According to r²SCAN, K2ZrTeO6 in Fm-3m has a VB1–VB2 splitting of 0.00 eV. According to r²SCAN, Na2CuSnCl6 in R3 has an electronic density of states N(E_F) with SO coupling of 0.21 per eV per atom. According to r²SCAN+U shifted to the HSE06 gap, FeSeO4 in Pnma has a theoretical E_onset − E_g of 0.92 eV, a lowest photon energy with direct absorption coefficient α_dir ≥ 10 μm⁻¹ of 5.17 eV, a direct optical absorption coefficient α at λ = 589 nm of 0.00 per μm and a limiting efficiency of a 0.5-micrometre-thick solar cell based on the direct absorption spectrum of 1.1 %. According to r²SCAN+SOC, Ruddlesden–Popper LiLaTiO4 has a valence-band spin splitting of 0.00 meV, a valence-band spin-splitting constant of 0.00 eV Å, a spin-orbit-induced spin splitting in the conduction band of 0.00 meV and a conduction band spin splitting parameter α_c of 0.00 eV Å. According to r²SCAN+rVV10 shifted to the HSE06 gap, Sr2MgSbAs in Cmc21 has a theoretical E_onset − E_g of 0.13 eV, a lowest photon energy with direct absorption coefficient α_dir ≥ 10 μm⁻¹ of 2.44 eV, a direct optical absorption coefficient α at λ = 589 nm of 6.2 per μm and a limiting efficiency of a 0.5-micrometre-thick solar cell based on the direct absorption spectrum of 26.7 %. At the GW (G0W0 from r²SCAN) level, Ba5Te4Se in Immm shows a theoretical smallest valence-to-conduction band separation at the same k-point of 3.08 eV, a Z_VBM of 0.78, a CBM quasiparticle weight Z of 0.81, a bandgap calculated with spin–orbit coupling (SOC) of 2.72 eV and a theoretical direct band gap with SOC of 2.93 eV. According to r²SCAN with HSE06 band edges, substitutional C on the N site (C_N) in Sr5Mo2N7 in P-1 (Wyckoff position 2i (0.03, 0.55, 0.82), at the chemical potential limit that most favours the defect) has a formation energy at the VBM for charge state 0 of 0.94 eV and a formation energy at the VBM for charge state -1 of 1.99 eV. At the r²SCAN+rVV10 level, a (103)-oriented surface of Cs3KSe4 in Immm shows a surface energy of 0.3 J/m^2. According to r²SCAN, Y3Ni2Al7 in R-3m has an average volume per atom of 18 Å³/atom. At the r²SCAN level, NaBaAsF6 in P312 shows an energy above the convex hull of 116 meV per atom, a cohesive energy (E_coh) of 4.21 eV/atom and a density of 3.73 g/cc. At the r²SCAN with HSE06 band edges level, interstitial H in SrSc2F8 in C2/m (in the growth that favours it most) (remark: further charges may be stable) shows a formation energy at the VBM for charge state +1 of -3.68 eV and a formation energy at the VBM for charge state -1 of 9.07 eV. According to r²SCAN, TiNbGe2As2 in P4mm has an average interband ε₂ between 800 and 2500 nm of 18. According to r²SCAN with HSE06 band edges, Mg vacancy in MgZn3O4 in Pmn21 (remark: further charges may be stable) has a zero-phonon line for electron capture in charge state -1 of 1.36 eV, a Franck–Condon shift for electron capture at charge -1 of 0.55 eV, a mean phonon energy ħω for electron capture at q = -1 of 52 meV, a lower limit of the Huang-Rhys parameter for electron capture at q = -1 of 10.4, a classical activation energy for non-radiative electron capture by a centre of charge -1 of 0.30 eV and a peak emission energy E_em for electron capture at charge -1 (if radiative) of 0.81 eV. At the r²SCAN with HSE06 band edges level, substitutional Cl on the O site (Cl_O) in Mg2Mo3O8 in P63mc (crystallographic site 2a located at 0, 0, 0.05) shows a ZPL (h⁺ capture at q = 0) of 2.03 eV, a lattice relaxation energy for hole capture by the 0 charge state of 0.51 eV, an avg. phonon energy (h⁺ capture at q = 0) of 75 meV, a lower bound on the HR factor for hole capture at charge 0 of 6.8, a classical activation energy for non-radiative capture of a hole by the defect with charge 0 of 1.14 eV and a free-to-bound emission peak (radiative hole capture, initial q = 0) of 1.52 eV. At the HSE level, CdNiGe2O6 in C2/c shows a max abs(m) in Ni atomic spheres of 1.73 μ_B. According to r²SCAN, AgHgInF6 in P42nm has an average electron effective mass of 0.47 mₑ.